According to DFT-r2SCAN, the La-Ce-Cu-Al compound LaCe₂Cu₂Al₇ (R3̄m) has an E_hull of 0.0 meV atom⁻¹, an E_coh of 4.24 eV per atom, a density of states at the Fermi level of 0.62 per eV per atom, a bare electronic specific heat coefficient γ of 17.5 mJ/(mol K²) and a calculated density of 5.22 g/cm^3.
At the DFT-r2SCAN level, the Nb-Fe-Ga compound Nb₄FeGa (P4/mcc) shows an E_hull of 83 meV atom⁻¹, an E_coh of 5.65 eV per atom, a density of states at the Fermi level of 0.87 per eV per atom, a bare electronic specific heat coefficient γ of 12.24 mJ/(mol K²) and a calculated density of 8.29 g/cm^3.
According to DFT-r2SCAN, Sr3PaO6 (R-3) has an E_hull of 59 meV atom⁻¹, an E_coh of 6.09 eV per atom, a density of states at the Fermi level of 0.44 per eV per atom, a bare electronic specific heat coefficient γ of 10.3 mJ/(mol K²), a calculated density of 5.46 g/cm^3 and a formation energy per atom including spin-orbit coupling of -3.241 eV per atom.
According to DFT-r2SCAN, the Sr-Ag-Ga compound Sr₂AgGa₃ (Fmmm) has an E_hull of 43 meV atom⁻¹, an E_coh of 2.98 eV per atom, a density of states at the Fermi level of 0.43 per eV per atom, a bare electronic specific heat coefficient γ of 6.12 mJ/(mol K²) and a calculated density of 5.30 g/cm^3.
According to DFT-r2SCAN, Ti₂PtC (titanium platinum carbide) (R3̄m) has an E_hull of 90 meV atom⁻¹, an E_coh of 6.57 eV per atom, a density of states at the Fermi level of 0.59 per eV per atom, a bare electronic specific heat coefficient γ of 5.56 mJ/(mol K²), a calculated density of 9.61 g/cm^3 and a formation energy per atom including spin-orbit coupling of -0.901 eV per atom.
At the DFT-r2SCAN level, the Ca-La-Rh-Sn compound CaLa₂Rh₄Sn₃ (P4̄m2) shows an E_hull of 66 meV atom⁻¹, an E_coh of 4.91 eV per atom, a density of states at the Fermi level of 0.66 per eV per atom, a bare electronic specific heat coefficient γ of 15.5 mJ/(mol K²), a calculated density of 8.07 g/cm^3 and a formation energy per atom including spin-orbit coupling of -0.758 eV per atom.
At the DFT-r2SCAN level, SrPt5Ge2 (Immm) shows an E_hull of 6 meV atom⁻¹, an E_coh of 5.41 eV per atom, a density of states at the Fermi level of 0.31 per eV per atom, a bare electronic specific heat coefficient γ of 5.76 mJ/(mol K²), a calculated density of 14.14 g/cm^3 and a formation energy per atom including spin-orbit coupling of -0.635 eV per atom.
At the DFT-r2SCAN level, the La-Ag-Al compound LaAg₁₀Al₂ (Fmmm) shows an E_hull of 34 meV atom⁻¹, an E_coh of 3.19 eV per atom, a density of states at the Fermi level of 0.41 per eV per atom, a bare electronic specific heat coefficient γ of 12.6 mJ/(mol K²) and a calculated density of 8.71 g/cm^3.
According to DFT-r2SCAN, the Ca-Ni-Zn compound CaNiZn₁₁ (C2/m) has an E_hull of 38 meV atom⁻¹, an E_coh of 1.95 eV per atom, a density of states at the Fermi level of 0.36 per eV per atom, a bare electronic specific heat coefficient γ of 10.9 mJ/(mol K²) and a calculated density of 7.01 g/cm^3.
According to DFT-r2SCAN, the Cu-Zn compound Cu₈Zn (I4/mmm) has an E_hull of 0.0 meV atom⁻¹, an E_coh of 3.66 eV per atom, a density of states at the Fermi level of 0.28 per eV per atom, a bare electronic specific heat coefficient γ of 5.85 mJ/(mol K²) and a calculated density of 9.09 g/cm^3.
At the DFT-r2SCAN level, the Au-Zn compound Au₂Zn₃ (P3̄m1) shows an E_hull of 0.0 meV atom⁻¹, an E_coh of 2.46 eV per atom, a density of states at the Fermi level of 0.29 per eV per atom, a bare electronic specific heat coefficient γ of 3.45 mJ/(mol K²), a calculated density of 11.41 g/cm^3 and a formation energy per atom including spin-orbit coupling of -0.227 eV per atom.
According to DFT-r2SCAN, SrTa₂Nb₂O₆ (strontium tantalum niobium oxide) (P4/mmm) has an E_hull of 37 meV atom⁻¹, an E_coh of 6.99 eV per atom, a density of states at the Fermi level of 0.17 per eV per atom, a bare electronic specific heat coefficient γ of 4.5 mJ/(mol K²), a calculated density of 8.68 g/cm^3 and a formation energy per atom including spin-orbit coupling of -2.659 eV per atom.
According to DFT-r2SCAN, the La-Mg-Ni compound LaMgNi (P6̄2m) has an E_hull of 12 meV atom⁻¹, an E_coh of 3.65 eV per atom, a density of states at the Fermi level of 0.77 per eV per atom, a bare electronic specific heat coefficient γ of 5.43 mJ/(mol K²) and a calculated density of 5.53 g/cm^3.
At the DFT-r2SCAN level, the Gd-Y-Au compound Gd₃YAu₄ (Pmm2) shows an E_hull of 1 meV atom⁻¹, an E_coh of 4.63 eV per atom, a density of states at the Fermi level of 0.66 per eV per atom, a bare electronic specific heat coefficient γ of 12.56 mJ/(mol K²), a calculated density of 11.51 g/cm^3 and a formation energy per atom including spin-orbit coupling of -0.937 eV per atom.
According to DFT-r2SCAN, EuSi2 (I41/amd) has an E_hull of 0.0 meV atom⁻¹, an E_coh of 4.41 eV per atom, a density of states at the Fermi level of 0.34 per eV per atom, a bare electronic specific heat coefficient γ of 2.43 mJ/(mol K²) and a calculated density of 5.55 g/cm^3. Measurements on EuSi2 (I41/amd) find a density of 5.5 g/cm³ (tetragonal, theoretical density).
According to r²SCAN+rVV10, Li₂PaI₈ (lithium protactinium iodide) (C2/m) has an E_hull of 89 meV atom⁻¹, an E_coh of 2.95 eV per atom, a density of states at the Fermi level of 0.14 per eV per atom, a bare electronic specific heat coefficient γ of 3.7 mJ/(mol K²), a calculated density of 4.55 g/cm^3 and a formation energy per atom including spin-orbit coupling of -0.981 eV per atom.